DFT results

compound  space group  case  functional  remark  result
MnPd11  Immm  silver-for-palladium substitution (Ag_Pd) (site 2 of 5), 1 in 33  DFT (PBEsol)  not the ground state  mean density of states in a window of roughly ±0.4 eV centred on EF 1.393 states/eV per atom; spin polarization near EF 8.62 %; M_tot per cell 15.12 μ_B; largest on-site spin moment 3.908 μ_B
HfTiZr2Ta4Ge4  P4mm  1 + 1 superlattice  r2SCAN meta-GGA  -  mean density of states in a window of roughly ±0.4 eV centred on EF 0.487 states/eV per atom
PbGeTe3  P-31m  -  rVV10  -  mean density of states in a window of roughly ±0.4 eV centred on EF 0.574 states/eV per atom; max. Γ phonon freq. (computed cell) 241.3 1/cm
YSc5SiSe3S2  Cm  -  DFT-LDA  -  mean density of states in a window of roughly ±0.4 eV centred on EF 0.464 states/eV per atom
RuRh2Co2Al5  Cm  iron-for-aluminum substitution (Fe_Al) (next to 6 Al, 3 Co, 4 Rh and 1 Ru), 1 in 15  HSE06 hybrid DFT  -  mean density of states in a window of roughly ±0.4 eV centred on EF 0.242 states/eV per atom; spin polarization near EF 6.80 %; M_tot per cell 7.657 μ_B; largest on-site spin moment 3.500 μ_B
Hf2TaRu  P4/mmm  -  mBEEF  -  mean density of states in a window of roughly ±0.4 eV centred on EF 0.857 states/eV per atom
Ca2IrInN  P4/mmm  C substituting for N, 1 in 6  DFT-LDA  -  mean density of states in a window of roughly ±0.4 eV centred on EF 0.435 states/eV per atom
V8Te3Se  I4mm  -  r2SCAN+D3(BJ)  -  mean density of states in a window of roughly ±0.4 eV centred on EF 0.780 states/eV per atom; max. Γ phonon freq. (computed cell) 322.1 1/cm; E_mix (ref. V2Se and V2Te, both P4/nmm) 5.779 meV per atom